Computed values

anti-CdI2-type Ta₂C by DFT-r2SCAN => unit cell volume (3 atoms) 41.42 Å³
SrLa3Ga5Si (space group Amm2) by DFT-r2SCAN => volume of the unit cell 512.2 Å³, number of atoms in the cell 20
Fe₆Co₅Ni (space group Pmmm) by MACE-MPA-0 (machine-learned potential) => unit cell volume (Z = 1) 140.2 Å³
Ti₄NbMoNi₂ (space group P4/mmm) by OFR2 => conventional cell volume (8 atoms) 117.6 Å³, volume per atom 14.70 Å³
ZrTiPd₄ (space group Cmmm) by DFT-PBEsol => unit cell volume 190.1 Å³, number of formula units Z 2
YScCu₂O₂Te₂ (space group P4mm) by DFT-PBEsol => cell volume (Z = 1) 137.4 Å³, volume per atom 17.17 Å³
Ba₂Fe₂OS₂F₂ (space group I4/mmm) by DFT-PBEsol => volume of the conventional unit cell 312.5 Å³, number of formula units Z 2
Na₂LiPSe₄ (space group I4̄) by DFT (LDA) => unit cell volume (Z = 2) 373.8 Å³, volume per atom 23.36 Å³
BaCaZnAs2 (space group Cmc21) by PET-OMat-S (machine-learned potential) => cell volume V 547.2 Å³, number of formula units Z 4
CuSnO2 (space group P4mm) by DFT (LDA) => unit-cell volume 58.21 Å³, number of atoms in the cell 4
1T-PdTe₂ by MACE-MPA-0 (machine-learned potential) => unit cell volume 76.23 Å³, number of formula units Z 1
KScF₄ (space group I4̄m2) by revPBE => unit cell volume 232.5 Å³, number of atoms in the cell 12
NiO (space group Fm-3m) by DFT-r2SCAN => unit cell volume 72.24 Å³, number of formula units Z 4
Li₂W₃O₉ (space group P3̄m1) by DFT-PBEsol => unit cell volume (Z = 1) 171.1 Å³, volume per atom 12.22 Å³
ordered NbAs₀.₇₅P₀.₂₅ (space group Cm) by DFT-PBEsol => cell volume (16 atoms) 267.8 Å³
Pd2Ge (space group I4/mmm) by DFT-PBEsol => unit cell volume 96.77 Å³, number of atoms in the cell 6, volume per atom 16.13 Å³
TiMo3Al8 (space group Pm) by DFT-PBEsol => unit-cell volume 186.2 Å³, number of atoms in the cell 12, volume per atom 15.52 Å³
CaCoGa₃ (space group Pnma) by DFT-r2SCAN => unit cell volume 351.8 Å³, number of atoms in the cell 20
beta-Sn by optB88-vdW => unit cell volume 114.1 Å³, number of atoms in the cell 4
Sc₄MgSi₂ (space group P4/mmm) by DFT-r2SCAN => conventional cell volume (Z = 1) 142.0 Å³
TlBiTe₂ (space group R3m) by DFT (LDA) => cell volume V (hexagonal axes, 12 atoms) 403.3 Å³
Zr₂PdAu₃ (space group P4mm) by MACE-MPA-0 (machine-learned potential) => unit-cell volume (6 atoms) 112.9 Å³
HfTa₃Pt₄Si₄ (space group Pm) by DFT-HSE06 => cell volume V (12 atoms) 182.6 Å³
TiIrRhAl₆ (space group P4mm) by DFT-r2SCAN => unit cell volume 158.3 Å³, number of atoms in the cell 9
LuCuP₂ (space group P4/nmm) by DFT-PBEsol => unit cell volume (Z = 2) 123.8 Å³
La₂Sc₄Sb₂S (space group Cm) by DFT-PBEsol => unit cell volume (Z = 2) 453.6 Å³, volume per atom 25.20 Å³
CsTi₂₄O₆N₂₁ (space group Cm) by DFT-r2SCAN => cell volume V 1127 Å³, number of atoms in the cell 104, volume per atom 10.84 Å³
Fe₇Al₃ (space group R3̄m) by DFT-r2SCAN => cell volume V (hexagonal axes) 366.9 Å³, number of formula units Z 3, volume per atom 12.23 Å³
La3Al3Ga (space group Imm2) by SG4 => unit cell volume 369.7 Å³, number of formula units Z 2
ordered Sn₀.₅Ge₀.₅Te (space group Cm) by DFT (LDA) => volume of the conventional unit cell 223.2 Å³, number of atoms in the cell 8
PtTe₂ (space group Fd3̄m) by DFT-r2SCAN => conventional cell volume (48 atoms) 1419 Å³
CaSnCd₂O₄ (space group Pmm2) by DFT-r2SCAN => cell volume V 142.6 Å³, number of atoms in the cell 8